DFT results

- Ba3BPO7 (No. 186): r²SCAN unit-cell volume (Z = 2) 388.1 Å³
- PdPtS2 (Pmmm): r²SCAN unit-cell volume 75.12 Å³, number of atoms in the cell 4
- B20 CrSi: PET-OMATPES (a learned potential that was trained on r2SCAN), at its own relaxed structure and not DFT's unit-cell volume (Z = 4) 96.88 Å³
- Ag3Co7 (No. 38): r²SCAN unit-cell volume 264.0 Å³, number of formula units Z 2
- PtGe2O6 (No. 60): r²SCAN unit-cell volume 348.8 Å³, number of atoms in the cell 36
- Ni3CuTe4 (No. 12): r2SCAN+rVV10 unit-cell volume 296.8 Å³, number of formula units Z 2
- Li2Si3C3 (No. 156): r²SCAN unit-cell volume (8 atoms) 96.00 Å³
- LaBi2FeO6 (R3): PET-OMat-S (machine-learned potential) unit-cell volume (hexagonal axes) 461.5 Å³, number of formula units Z 3
- TaVS4 (No. 18): PBEsol unit-cell volume 208.6 Å³, number of formula units Z 2
- Nb4Co2Te13 (No. 12): r2SCAN+rVV10 unit-cell volume (38 atoms) 1038 Å³
- CdSb (No. 61): PET-MAD-S 1.6 (machine-learned potential) unit-cell volume (16 atoms) 468.8 Å³, volume per atom 29.30 Å³
- Ti3TaSi4 (No. 47): PET-OMAD-S (machine-learned potential) unit-cell volume 116.5 Å³, number of atoms in the cell 8
- LuKS2 (No. 166): PET-MAD-S 1.6+D3(BJ) (machine-learned potential) unit-cell volume (hexagonal axes, Z = 3) 288.5 Å³
- SnSi7 (No. 146): GFN1-xTB (tight binding) unit-cell volume (hexagonal axes, 24 atoms) 493.0 Å³
- ZnTe (R-3m): LDA unit-cell volume (hexagonal axes) 311.1 Å³, number of atoms in the cell 12, volume per atom 25.93 Å³
- InGa2Sn (P4/mmm): WC unit-cell volume (4 atoms) 88.34 Å³
- IrRuMgGe (No. 216): r²SCAN unit-cell volume (Z = 4) 222.1 Å³, volume per atom 13.88 Å³
- Rb5O2F (Cmcm): r2SCAN+rVV10 unit-cell volume (32 atoms) 996.8 Å³
- hcp Mn (P63/mmc): SevenNet-l3i5 (machine-learned potential) unit-cell volume (2 atoms) 21.53 Å³, volume per atom 10.76 Å³
- W3Ni2Cl14 (No. 2): r2SCAN+U+rVV10 unit-cell volume (Z = 2) 950.4 Å³
- In13P11S3 (No. 9): r2SCAN+rVV10 unit-cell volume (Z = 4) 2794 Å³
- Cd2STe (No. 160): r²SCAN unit-cell volume (hexagonal axes) 362.2 Å³, number of atoms in the cell 12
- GaAgC (No. 216): r²SCAN unit-cell volume (Z = 4) 166.2 Å³
- CuLa2Si2 (No. 12): r²SCAN unit-cell volume 460.6 Å³, number of atoms in the cell 20
- MgGeN2 (No. 14): r²SCAN unit-cell volume 197.6 Å³, number of formula units Z 4
- CaSr2Ge2N2 (No. 11): r²SCAN unit-cell volume 298.5 Å³, number of atoms in the cell 14
- Pb2Mg3Na2 (No. 72): r²SCAN unit-cell volume (28 atoms) 733.0 Å³
- Sc2LiO3 (No. 71): r2SCAN+rVV10 unit-cell volume (12 atoms) 122.0 Å³, volume per atom 10.17 Å³
- TlNa2KBrCl3 (No. 6): HSE06 unit-cell volume 230.3 Å³, number of atoms in the cell 8
- AgBaAs (No. 187): r2SCAN+rVV10 unit-cell volume (3 atoms) 82.32 Å³
- Ru2EuGe2 (No. 139): r²SCAN unit-cell volume (Z = 2) 185.1 Å³
- Ni2Fe3 (No. 123): PBE unit-cell volume 114.1 Å³, number of formula units Z 2